Computed values

Q: What does PBE0 give for a pair made of a carbon atom occupying an aluminum lattice site and a carbon atom occupying an aluminum lattice site in α-alumina (remark: C_Al–C_Al(-6) may not be converged; the host may rearrange around C_Al(-3))?
A: The binding energy Eb (C_Al′′′ + C_Al′′′ → (C_Al-C_Al)′′′′′′, > 0 is attractive) is 3.03 eV.

Task: estimate the DFT-HSE06 result for a pair made of a tin atom occupying a hafnium lattice site and a strontium atom occupying a hafnium lattice site in monoclinic hafnium oxide (P21/c).
Answer: binding energy Eb (EF = Ev + Eg/2, > 0 is attractive) 0.20 eV

Q: What does PBE0 give for a pair made of a carbon atom occupying an oxygen lattice site and an indium atom occupying a gallium lattice site in beta-gallium oxide (C2/m)?
A: The binding energy Eb (C_O••• + In_Ga× → (C_O-In_Ga)•••, > 0 is attractive) is -0.10 eV, the binding energy Eb (C_O× + In_Ga× → (C_O-In_Ga)×, > 0 is attractive) is -0.18 eV, the binding energy Eb (C_O′ + In_Ga× → (C_O-In_Ga)′, > 0 is attractive) is -0.23 eV and the binding energy Eb (C_O′′ + In_Ga× → (C_O-In_Ga)′′, > 0 is attractive) is -0.04 eV.

Q: What does DFT-HSE06 give for a pair made of a carbon atom occupying an oxygen lattice site and a strontium atom occupying a zirconium lattice site in monoclinic zirconia (P21/c)?
A: The binding energy Eb (C_O•• + Sr_Zr′′ → (C_O-Sr_Zr)×, > 0 is attractive) is 1.43 eV, the binding energy Eb (C_O• + Sr_Zr′′ → (C_O-Sr_Zr)′, > 0 is attractive) is 1.03 eV, the binding energy Eb (C_O× + Sr_Zr′′ → (C_O-Sr_Zr)′′, > 0 is attractive) is 0.49 eV and the binding energy Eb (C_O′′ + Sr_Zr′′ → (C_O-Sr_Zr)′′′′, > 0 is attractive) is -1.45 eV.

Q: What does DFT-HSE06 give for Mg on Hf's site next to W on Hf's site in HfZrO4 (Pc) (an ordered alloy) (remark: the host may rearrange around Mg_Hf–W_Hf(+2); the host may rearrange around Mg_Hf(0))?
A: The binding energy Eb (Mg_Hf× + W_Hf•• → (Mg_Hf-W_Hf)••, > 0 is attractive) is 0.37 eV.

Q: What does DFT-HSE06 give for a pair made of a chlorine atom occupying a carbon lattice site and a phosphorus atom occupying a carbon lattice site in 4H-silicon carbide (P63mc)?
A: The binding energy Eb (EF = Ev + Eg/2, > 0 is attractive) is -1.06 eV, the binding energy Eb (n-type limit, EF = Ec, > 0 is attractive) is 0.19 eV and the binding energy Eb (neutral defects, > 0 is attractive) is 0.48 eV.

Task: estimate the DFT-r2SCAN result for interstitial O next to interstitial O in β-Si3N4 (P63/m) (remark: O_i–O_i(-4) may not be converged; O_i–O_i can rearrange into a lower defect; the host may rearrange around O_i(-2)).
Answer: binding energy Eb (O_i′′ + O_i′′ → (O_i-O_i)′′′′, > 0 is attractive) -1.34 eV

Task: estimate the DFT-HSE06 result for a pair made of an arsenic atom occupying a nitrogen lattice site and a missing gallium atom in gallium nitride (remark: As_N–v_Ga can rearrange into a lower defect).
Answer: binding energy Eb (n-type limit, EF = Ec, > 0 is attractive) 1.82 eV